Calculated properties

monoclinic Zr4Co2In4Sb (zirconium cobalt indium antimonide) (space group P2/m) | r²SCAN | V/N: 20.4 Å^3/atom